Calculated properties

SrRh4Ga6 intermetallic (space group P-6m2) was studied in DFT-r2SCAN, where its EFG Vzz (Sr) equals -4.35 ×10²¹ V/m², its (Vxx − Vyy)/Vzz at the Sr site equals 0.00, its absolute value of eQV_zz/h at the strontium nucleus equals 32.1 MHz and its max. NQR freq. (Sr) equals 5.35 MHz.
the calcium mercury bromide Ca2HgBr6 (space group C2/m) was studied in r²SCAN+rVV10, where its formation energy relative to the convex hull equals 17 meV per atom, its atomization energy per atom equals 3.26 eV/atom, its calculated density equals 4.50 g/cm^3 and its DFT+SOC formation energy equals -1.690 eV/atom.
the lanthanum rhodium phosphide La3Rh4P4 (space group Immm) was studied in DFT-r2SCAN, where its unscreened Drude plasma energy equals 2.34 eV, its smallest principal Drude plasma energy ħω_p equals 2.22 eV, its lowest volume plasmon energy Ep equals 15.57 eV, its fraction of incident sunlight absorbed by an opaque specimen equals 53 %, its daylight transmission at 10 nm thickness equals 27 % and its bandwidth of hyperbolic dispersion equals 0.00 eV.
Within DFT-r2SCAN, Ti2PdSi2 (space group P4/mbm) is found to have a Ti 3d partial density of states at the Fermi level per eV per Ti atom of 0.96, a Pd 4d partial density of states at the Fermi level per eV per Pd atom of 0.21 and a Si 3p partial density of states at the Fermi level per eV per Si atom of 0.082.